DFT results

HSE06 gives MgBeAlF7 (P213) an E$_{f}$ of -3.6 eV atom⁻¹.
r²SCAN+U gives NaMnAs$_{2}$O$_{7}$ (C2) an E$_{f}$ of -1.7 eV atom⁻¹.
r²SCAN+rVV10 predicts that C$_{6}$H$_{4}$N$_{4}$O$_{3}$Zn (P2$_{1}$/c) has an E$_{f}$ of -0.2 eV atom⁻¹.
HSE06 predicts that ThCuPO (P4/nmm) (remark: doubtful: it includes the strain energy of another functional's geometry) has an E$_{f}$ of -2.2 eV atom⁻¹.